DFT results

* MAX-phase GaTi2N: r2SCAN mean interband contribution to Im ε between 800 and 2500 nm 28.9, average C_abs/V of a small sphere in water (λ = 700–1350 nm) 5.1 μm² per μm³, average C_abs/V of a small sphere in water (λ = 400–700 nm) 14.2 μm² per μm³
* intermetallic ZnAl [P4/mmm]: r2SCAN mean interband contribution to Im ε between 800 and 2500 nm 14.5, average C_abs/V of a small sphere in water (λ = 700–1350 nm) 0.8 μm² per μm³, average C_abs/V of a small sphere in water (λ = 400–700 nm) 5.2 μm² per μm³
* UTc3C [Pm-3m]: r2SCAN mean interband contribution to Im ε between 800 and 2500 nm 48.2, average C_abs/V of a small sphere in water (λ = 700–1350 nm) 3.0 μm² per μm³, average C_abs/V of a small sphere in water (λ = 400–700 nm) 8.8 μm² per μm³
* intermetallic Mg5Ga3 [Pnma]: r2SCAN mean interband contribution to Im ε between 800 and 2500 nm 76.5, average C_abs/V of a small sphere in water (λ = 700–1350 nm) 1.9 μm² per μm³, average C_abs/V of a small sphere in water (λ = 400–700 nm) 6.8 μm² per μm³
* barium strontium niobium oxide (BaSrNb2O6) [P4/mmm]: r2SCAN mean interband contribution to Im ε between 800 and 2500 nm 0.3, average C_abs/V of a small sphere in water (λ = 700–1350 nm) 52.7 μm² per μm³, average C_abs/V of a small sphere in water (λ = 400–700 nm) 10.8 μm² per μm³
* lutetium zirconium sulfide (Lu2ZrS4) [Cmmm]: r2SCAN mean interband contribution to Im ε between 800 and 2500 nm 3.5, average C_abs/V of a small sphere in water (λ = 700–1350 nm) 23.4 μm² per μm³, average C_abs/V of a small sphere in water (λ = 400–700 nm) 12.4 μm² per μm³
* C15 Ru2Th: r2SCAN mean interband contribution to Im ε between 800 and 2500 nm 85.9, average C_abs/V of a small sphere in water (λ = 700–1350 nm) 2.9 μm² per μm³, average C_abs/V of a small sphere in water (λ = 400–700 nm) 10.5 μm² per μm³
* tantalum niobium carbide (TaNbC2) [R-3m]: r2SCAN mean interband contribution to Im ε between 800 and 2500 nm 20.2, average C_abs/V of a small sphere in water (λ = 700–1350 nm) 4.6 μm² per μm³, average C_abs/V of a small sphere in water (λ = 400–700 nm) 24.3 μm² per μm³